Within r²SCAN, trigonal NaNb$_9$C$_6$Se$_6$ in P$\bar{3}$1m is found to have a unit cell volume of 363.9 Å³ and a number of formula units Z of 1.

orthorhombic FeCoTe₂ (iron cobalt telluride) in Imm2 was studied in PBEsol, where its unit cell volume (Z = 4) equals 273.7 Å³.

PbCu2(SeO3)3 in P-1 was studied in r²SCAN, where its unit cell volume (Z = 4) equals 859.2 Å³.

Within r²SCAN, cubic LaFeAl$_3$ in Pm$\bar{3}$m is found to have a unit cell volume (5 atoms) of 96.35 Å³.

Within optB86b-vdW, L21 HfPd$_2$Sn is found to have a unit cell volume of 281.8 Å³ and a number of formula units Z of 4.

Within r²SCAN, tetragonal FeNi$_2$Pt$_2$ in P4/m is found to have a unit cell volume of 129.7 Å³ and a number of formula units Z of 2.

zinc-blende BeSe in F-43m was studied in LDA, where its unit cell volume equals 131.8 Å³ and its number of formula units Z equals 4.

Within PBEsol, rhombohedral HgGa$_4$P$_4$S in R3m is found to have a unit cell volume (hexagonal axes) of 628.3 Å³ and a number of atoms in the cell of 30.

monoclinic Ba$_5$Sr$_7$ in C2/m was studied in r²SCAN, where its unit cell volume (Z = 2) equals 1424 Å³ and its volume per atom equals 59.32 Å³.

tetragonal Zr$_{15}$GeO$_{32}$ in I$\bar{4}$2m was studied in r²SCAN, where its unit cell volume (96 atoms) equals 1076 Å³ and its volume per atom equals 11.21 Å³.

rhombohedral In$_5$Ga$_2$P$_3$Sb$_4$ in R3m was studied in PBEsol, where its unit cell volume (hexagonal axes) equals 1217 Å³ and its number of formula units Z equals 3.

tetragonal Na$_4$SrSe$_2$F$_2$ in P4/mmm was studied in PBE+D4, where its unit cell volume (Z = 1) equals 250.7 Å³.

Within PBEsol, CuPd3 in Pm-3m is found to have a unit cell volume of 55.25 Å³ and a number of atoms in the cell of 4.

TiMn2Be in Fm-3m was studied in r²SCAN, where its unit cell volume equals 195.7 Å³ and its number of atoms in the cell equals 16.

Within PBEsol, tetragonal HfZrIn$_6$ in I4mm is found to have a unit cell volume of 345.7 Å³ and a number of formula units Z of 2.

Within MEAM (force field), fcc Ti is found to have a unit cell volume of 69.49 Å³, a number of atoms in the cell of 4 and a volume per atom of 17.37 Å³.

Within PBE, cubic HfCo$_2$ in Fd$\bar{3}$m is found to have a unit cell volume of 324.2 Å³ and a number of formula units Z of 8.

antiperovskite Mn$_3$ZnN in Pm$\bar{3}$m was studied in r²SCAN, where its unit cell volume equals 61.25 Å³ and its number of formula units Z equals 1.

SrTa3O4 in P21/m was studied in r²SCAN, where its unit cell volume (Z = 10) equals 1211 Å³ and its volume per atom equals 15.14 Å³.

1T-PdTe$_2$ was studied in rev-vdW-DF2, where its unit cell volume equals 74.23 Å³, its number of atoms in the cell equals 3 and its volume per atom equals 24.74 Å³.

Within r²SCAN, open-framework Si (Si24) in Cmcm is found to have a unit cell volume of 519.6 Å³ and a number of atoms in the cell of 24.

Within PBE, cubic Y$_3$TlZnAs$_4$ in P$\bar{4}$3m is found to have a unit cell volume (9 atoms) of 293.9 Å³.

Within PBEsol, monoclinic ScAsO$_4$ in P2$_1$/c is found to have a unit cell volume (Z = 2) of 125.5 Å³.

Within rVV10, trigonal ZrMo$_2$O$_8$ in P$\bar{3}$m1 (remark: doubtful: it relaxed to a cell whose proportions differ from the given one's by over 8%) is found to have a unit cell volume of 176.0 Å³, a number of formula units Z of 1 and a volume per atom of 16.00 Å³.

Within SevenNet-0 (machine-learned potential), orthorhombic ordered Si$_{0.25}$Ge$_{0.75}$ in Cmcm is found to have a unit cell volume of 361.5 Å³ and a number of atoms in the cell of 16.

cubic RhAl in P2$_1$3 was studied in PET-OMAD-S+D3(BJ) (machine-learned potential), where its unit cell volume equals 105.2 Å³, its number of formula units Z equals 4 and its volume per atom equals 13.15 Å³.

Within HSE06, VRu2Zn in P4/mmm is found to have a unit cell volume (Z = 1) of 52.88 Å³ and a volume per atom of 13.22 Å³.

HfCrO2 in P321 was studied in PBEsol, where its unit cell volume (12 atoms) equals 132.3 Å³.

hexagonal close-packed Lu was studied in MACE-MPA-0 (machine-learned potential), where its unit cell volume equals 58.11 Å³, its number of atoms in the cell equals 2 and its volume per atom equals 29.05 Å³.

Within r2SCAN+rVV10, orthorhombic EuHgSnS$_4$ in Ama2 is found to have a unit cell volume of 698.9 Å³ and a number of atoms in the cell of 28.

Within r²SCAN, La3Y5Mg5Zn2 in I4mm is found to have a unit cell volume of 836.1 Å³, a number of formula units Z of 2 and a volume per atom of 27.87 Å³.

Within PBEsol, WMoIr2Ni4 in Amm2 is found to have a unit cell volume of 201.3 Å³ and a number of formula units Z of 2.